The (010) surface of CoNiCu4 [Cm] (7.4 Å film) was studied in DFT-HSE06, where its density of states within about 0.2 eV of the Fermi energy equals 0.222 states/eV per atom, its spin polarization ratio near the Fermi energy equals 2.32 % and its largest atomic spin magnetic moment equals 2.041 μ_B.

Within DFT-r2SCAN, Sr2Ag4ZnAl3 [P-4m2] is found to have a 450 nm reflectance of 69 %, a 550 nm reflectance of 73 %, a 633 nm reflectance of 73 % and a 650 nm reflectance of 72 %.

Dy(SO4)F [Pnma] was studied in r2SCAN shifted to the HSE06 gap, where its long-wavelength index of refraction equals 1.63, its optical dielectric constant equals 2.65, its refractive index n (λ = 589 nm) equals 1.64, its Δn(λ → ∞) equals 0.030, its optical birefringence at 589 nm equals 0.031 and its Abbe's number equals 78.

Within Boltzmann equation in PET-OMat, on a structure that the potential relaxed and DFT didn't, Nd2PdPtO5 [P2/m] (temperature: 300) is found to have a mean phonon thermal conductivity κph at 300 K from the Peierls-Boltzmann equation with a learned interatomic potential of 5.70 W/mK, a largest principal value of the lattice thermal conductivity tensor at 300 K (machine learning interatomic potential, phonon BTE) of 6.83 W/mK, a Boltzmann-transport lattice thermal conductivity κl along the poorest-conducting direction at 300 K from a machine-learned force field of 4.89 W/mK, a κL anisotropy (max/min) at 300 K from the phonon BTE with an ML potential of 1.40, an isotropic average of κl at 300 K in the absence of isotopic disorder (MLFF-based Boltzmann transport calculation) of 5.78 W/mK and a mean relative phonon linewidth at 300 K (BTE, machine-learning potential) of 1.38 %.

MgGaAlSe4 [I-4] was studied in DFT-r2SCAN, where its NLO coefficient d_powder equals 14.2 pm/V, its d_max for E(2ω) ∥ E(ω) equals 19.4 pm/V and its nonlinear optical Miller delta δM equals 0.166 pm/V.

CuAu-type CuInTe2 was studied in r2SCAN+rVV10 (remark: without LO-TO splitting), where its highest-frequency Γ mode without LO–TO splitting equals 182 1/cm.

Sr2LiPd4Sb3 [P-4m2] was studied in PET-OMat-S (machine-learned potential) (remark: without LO-TO splitting), where its highest-frequency Γ mode without LO–TO splitting equals 288 1/cm.

ZnGaAlTe2Se2 [P1] was studied in r2SCAN+rVV10 and r2SCAN (remark: signs depend on the cell's orientation), where its e31 equals 0.01 C m⁻², its e32 equals -0.01 C m⁻², its e33 equals 0.00 C m⁻², its e34 equals 0.01 C m⁻², its e35 equals 0.02 C m⁻² and its e36 equals -0.07 C m⁻².

PbYInCl6 [P-31c] was studied in r2SCAN+rVV10, where its effective mass of electrons equals 1.70 m_e.

Within DFT-r2SCAN, YMgInS4 [Imma] (at 600 K) is found to have a κ_lat (a axis) of 3.2 W/mK, a κL along b of 3.2 W/mK and a lattice thermal conductivity κl in the c direction of 2.9 W/mK.

TiRuO4 [I41/a] was studied in r2SCAN+U, where its calculated direct band gap equals 0.41 eV.

Within DFT-r2SCAN, Li2CaAl2Ge2 [R-3m] is found to have a Vzz at the Li nucleus of -0.07 ×10²¹ V/m², a Li quadrupolar asymmetry parameter ηQ of 0.00, a Li quadrupolar coupling constant CQ (absolute value) of 0.066 MHz, a highest ν_NQR(Li) of 0.033 MHz, a Vzz at the Ca nucleus of 0.42 ×10²¹ V/m² and a Ca quadrupolar asymmetry parameter ηQ of 0.00.